First-principles data

Ni₂B (dinickel boride) (P-1)
functional: r2SCAN meta-GGA
cell volume V: 55.80 Å³
number of formula units Z: 2

Zn₃TiRh₄ (P4/mmm)
functional: PET-OMAD-S (machine-learned potential)
conventional cell volume: 106.6 Å³
number of formula units Z: 1
volume per atom: 13.33 Å³

MgZr₂Mo (P4/mmm)
functional: SOGGA11
remark: doubtful: it relaxed to a cell whose proportions differ from the given one's by over 8%
unit cell volume: 86.22 Å³
number of formula units Z: 1
volume per atom: 21.56 Å³

NbN (niobium(III) nitride) (I4₁md)
functional: DFT-LDA
unit-cell volume (Z = 4): 84.31 Å³

MgCu4Sn-type LaMgNi₄
functional: r2SCAN meta-GGA
unit-cell volume: 355.0 Å³
number of atoms in the cell: 24

1T-tantalum(IV) telluride (P-3m1)
functional: rev-vdW-DF2
volume of the conventional unit cell: 80.55 Å³
number of atoms in the cell: 3

Ca₃Fe₂Ge₇ (Cmmm)
functional: r2SCAN meta-GGA
unit cell volume (24 atoms): 465.1 Å³
volume per atom: 19.38 Å³

VMn₂ (I4/mmm)
functional: r2SCAN meta-GGA
unit cell volume: 83.88 Å³
number of formula units Z: 2

MoZn₃ (Pm-3m)
functional: r2SCAN meta-GGA
cell volume V: 55.99 Å³
number of formula units Z: 1

ScInSe2 (R3m)
functional: DFT (PBEsol)
volume of the conventional unit cell (hexagonal axes): 291.6 Å³
number of atoms in the cell: 12

In2SeS (P3m1)
functional: optB86b-vdW
cell volume (4 atoms): 129.7 Å³

Pd₂AgSi₃Sb₂P₆ (I-42m)
functional: DFT (PBEsol)
unit cell volume (56 atoms): 1044 Å³

Hf₄AsN₄Br₂ (R-3m)
functional: r²SCAN+rVV10
unit-cell volume (hexagonal axes): 554.7 Å³
number of atoms in the cell: 33
volume per atom: 16.81 Å³

double perovskite Cs₂CuSbCl₆
functional: HSE06 hybrid DFT
unit cell volume: 1156 Å³
number of formula units Z: 4

Mg₂OsH₆ (Fm-3m)
functional: DFT (PBE)
volume of the unit cell (36 atoms): 298.1 Å³

YBiO (P4/nmm)
functional: r²SCAN+rVV10
unit cell volume (Z = 26): 1696 Å³
volume per atom: 21.74 Å³

CsTlCrO₄ (P2₁/m)
functional: r2SCAN meta-GGA
unit-cell volume: 275.1 Å³
number of atoms in the cell: 14

AlB₂Sb₃ (P6₃mc)
functional: r2SCAN meta-GGA
cell volume: 260.0 Å³
number of atoms in the cell: 12
volume per atom: 21.67 Å³

Sr₂HfSnO₆ (C2/m)
functional: vdW-DF-cx
unit cell volume (20 atoms): 272.6 Å³

YAu₂Sn (Fm-3m)
functional: optB88-vdW
cell volume (16 atoms): 353.6 Å³

Li3Ag3Sn2 (Pmm2)
functional: r2SCAN meta-GGA
unit cell volume: 143.7 Å³
number of formula units Z: 1

ordered Mg₀.₂₅Cd₀.₇₅HfN₂ (C2)
functional: DFT (PBEsol)
unit cell volume (32 atoms): 477.6 Å³
volume per atom: 14.93 Å³

Ba2CoNiGa4 (P-1)
functional: r2SCAN meta-GGA
conventional cell volume (Z = 2): 348.8 Å³

InAl3P2As2 (P-4m2)
functional: PBE+D3(BJ)
unit cell volume: 181.7 Å³
number of formula units Z: 1